Calculated properties

| formula | theory | result |
|---|---|---|
| Fm-3m NbN(100) on R3m BaTiO3(11-20) | r2SCAN+rVV10 | shortest distance across 2.00 Å; interface dipole -0.56 eV |
| I4/mcm Ta2Si(101) on P21/m HfS3(001) | r2SCAN+rVV10 | shortest distance across 2.44 Å; interface dipole -0.792 eV |
| CuTe(001) (Pmmn) on a Ge2ON2(110) (Cmc21) substrate | r2SCAN+rVV10 | shortest distance across 2.85 Å; interface dipole -1.18 eV |
| W2B(211) (I4/mcm) on a CuAlTe2(110) (I-42d) substrate | r2SCAN+rVV10 | shortest distance across 2.08 Å; interface dipole 0.507 eV |
| P4/mmm TiAl(101) on P63/mmc LiO(10-10) | r2SCAN+rVV10 | shortest distance across 1.77 Å; interface dipole 1.92 eV |
| BP(100) (F-43m) on a Lu2O3(100) (Ia-3) substrate | r2SCAN+rVV10 | shortest distance across 1.37 Å; interface dipole 3.10 eV |
| RuAl(100) (Pm-3m) on a SnTe(100) (Fm-3m) substrate | r2SCAN+rVV10 | shortest distance across 2.58 Å; interface dipole -0.09 eV |
| RhTe(10-10) (P63/mmc) on a ZnGa2O4(100) (Fd-3m) substrate, coincidence cell 2 | r2SCAN+rVV10 | shortest distance across 2.13 Å; interface dipole -0.958 eV |
| C(0001) (P63/mmc) on a TeO2(100) (P41212) substrate | r2SCAN+rVV10 | shortest distance across 3.33 Å; interface dipole -0.19 eV |
| Al(110) (Fm-3m) on an In2Se3(10-10) (P61) substrate | r2SCAN+rVV10 | shortest distance across 2.42 Å; interface dipole -0.493 eV |
| Ru(0001) (P63/mmc) on an InP(111)B (F-43m) substrate | r2SCAN+rVV10 | shortest distance across 2.32 Å; interface dipole -0.122 eV |
| Cu3VS4(100) (P-43m) on a MgTe(11-20) (P63mc) substrate | r2SCAN+rVV10 | shortest distance across 2.49 Å |